Calculated properties

Within r2SCAN, the Ir1 La3 Pt1(11-20) surface in R3 is found to have a surface energy of 0.80 J/m².
Within r2SCAN, Cu1 Ni9 Pt2 in P4/mmm is found to have an electrons per atom (filled shells, Ni 3d) of 8.8, a band centre from the Fermi level (filled shells, Ni 3d) of -2.15 eV, an electrons per atom (filled shells, Pt 5d) of 9.0, a band centre from the Fermi level (filled shells, Pt 5d) of -4.07 eV, an electrons per atom (filled shells, Cu 3d) of 9.7 and a band centre from the Fermi level (filled shells, Cu 3d) of -3.03 eV.
Within r2SCAN, Au1 Sr2 in Cmc21 is found to have a daylight through a 10 nm film of 51 %, a width of hyperbolic range of 0.00 eV and a mean interband ε2 from 800 to 2500 nm of 26.
Within r2SCAN+rVV10 with HSE06 band edges, N on the Te site in Ac1 Ag1 Ca1 Te3 in P21/m (crystallographic site 2e at (0.57, 0.25, 0.34), synthesis conditions most favoring the defect) is found to have a formation energy with Fermi level in mid gap of 3.33 eV.
Within r2SCAN + SOC, C8H10CdK2N2 in C2/c is found to have a valence spin splitting of 0.00 meV, a valence spin splitting coefficient α of 0.00 eV Å, a conduction spin splitting of 0.00 meV and a conduction spin splitting coefficient α of 0.00 eV Å.
An Al–Al defect pair (Al_{Si}–Al_{Si}) in 3C-silicon carbide was studied in r2SCAN, where its transition level above valence band (0/-1) equals 0.12 eV and its transition level above valence band (-1/-2) equals 0.63 eV.
K6 O6 Pa1 in R-3 was studied in r2SCAN, where its bulk over shear modulus equals 1.55, its longitudinal sound speed equals 3.63 km/s, its transverse sound speed equals 2.13 km/s, its mean sound speed equals 2.37 km/s, its Debye temperature equals 262 K and its minimum lattice thermal conductivity equals 0.61 W/(m K).
Within PBEsol, MnNiO2 in Cmmm (at 12 GPa) is found to have a lattice constant a of 5.878 Å, a lattice constant b of 8.202 Å, a lattice constant c of 2.936 Å, a density of 6.832 g/cm³, a mean distance to the nearest neighbour of 2.030 Å and a shortest distance from Ni to its first shell of neighbours of 2.007 Å.
Within r2SCAN+rVV10 shifted to the HSE06 gap, Au2 Cs2 P2 S6 in C2/m is found to have a calculated onset above band gap of 0.47 eV, an onset of direct absorption at 10 per μm of 3.93 eV, a direct absorption at 589 nm of 0.00 per μm and an efficiency of an ideal solar cell 0.5 μm thick by direct absorption of 3.7 %.
Ge1 Pt1 Zn2 in P63/mmc was studied in rMS-RPBEl, where its density of states within about 0.2 eV of the Fermi level equals 0.170 states/eV per atom.
Within HSE06, O vacancy in Rb4ThMo4O16 in C2/c (site 8f at 0.18 0.29 0.08) (remark: further charges may be stable) is found to have a transition level above valence band (+2/+1) of 3.09 eV, a transition level below conduction band (+2/+1) of 2.06 eV and a transition level above valence band (+1/0) of 4.24 eV.
Within r2SCAN, yttrium tetraboride in P4/mbm (temp. 600 K) is found to have a cubic forces at classical thermal displacements percent of harmonic of 18, a four phonon percent of heat carrying phonons scattering of 7 and a tunnelling percent of conductivity of 4.
Cd1 O6 Sn1 Te1 in P312 was studied in r2SCAN (remark: without LO-TO splitting), where its top optical phonon equals 684 cm⁻¹.
F12 Fr2 Mo3 Na1 in R-3m was studied in HSE06, where its sizes of the largest moments within atomic spheres (Mo) equals 1.70 μB.
Ga4 La1 Mn3 O12 in Im-3 was studied in r2SCAN+U, where its rms displacement along one axis at 298 K (La) equals 0.060 Å, its rms displacement along one axis at 298 K (Mn) equals 0.072 Å, its rms displacement along one axis at 298 K (Ga) equals 0.058 Å and its rms displacement along one axis at 298 K (O) equals 0.071 Å.
ZnIn2SnSb4 in P-421m was studied in r2SCAN+rVV10, where its calculated least direct gap equals 0.16 eV.
Within WC, Au1 Cd1 Sr2 in Amm2 is found to have a calculated band gap of 0.00 eV.
Mg1 Sr4 Te5 in I4/mmm was studied in AM05 (remark: doubtful: it includes the strain energy of another functional's geometry), where its energy of formation equals -1.56 eV per atom.
Within r2SCAN, C2 Mg1 Sn1 Zr4 in P-6m2 is found to have a nearest neighbours (Zr–C) of 2.30 Å, a nearest neighbours (Zr–Sn) of 3.11 Å and a nearest neighbours (Mg–Zr) of 3.34 Å.
Within HSE06 + SOC, holes in chalcopyrite magnesium silicon nitride in I-42d is found to have a Seebeck coefficient at 900 K (doping 1e+18 per cm³) of 872 μV/K, a Seebeck coefficient at 900 K (doping 1e+19 per cm³) of 674 μV/K, a Seebeck coefficient at 900 K (doping 1e+20 per cm³) of 476 μV/K and a Seebeck coefficient at 900 K (doping 1e+21 per cm³) of 283 μV/K.
Li2 S1 Sc2 Te3 in C2 was studied in MACE-MPA-0 (machine-learned potential), where its shear modulus (Hill average) equals 7.26 GPa, its Young's modulus (Hill average) equals 19.55 GPa, its Poisson's ratio (Hill average) equals 0.345, its longitudinal speed of sound in a polycrystal equals 2.992 km/s, its transverse speed of sound in a polycrystal equals 1.454 km/s and its elastic Debye temperature equals 154.3 K.
Within r2SCAN, La3RhIr2Sn3 in P-62m is found to have an elastic constant (C11) of 148 GPa, an elastic constant (C12) of 83.7 GPa, an elastic constant (C13) of 84.7 GPa, an elastic constant (C33) of 170 GPa and an elastic constant (C44) of 47.4 GPa.
Within optB86b-vdW, Hf1 Lu1 Zr2 in Cmmm is found to have an energy of formation of 0.08 eV per atom.
Within HSE06, Cl6 H1 Pu1 in C2/c is found to have a calculated band gap of 2.06 eV.